Task: estimate the a dielectric-dependent hybrid + spin-orbit coupling result for KTaO3/LaxBi1−xScO3 (x = 0.5) grown on PbSn0.5Ti0.5O3(001).
Answer: valence band offset E_v(KTaO3) − E_v(La0.5Bi0.5ScO3) -0.914 eV, calculated band gap of KTaO3 3.742 eV and calculated band gap of La0.5Bi0.5ScO3 3.824 eV

Q: What does HSE06 + spin-orbit coupling give for GaAs1−xSbx (x = 0.25)/Ge grown on GaAs(110)?
A: The valence band offset E_v(GaAs0.75Sb0.25) − E_v(Ge) is -0.196 eV, the calculated band gap of GaAs0.75Sb0.25 is 0.959 eV and the calculated band gap of Ge is 0.711 eV.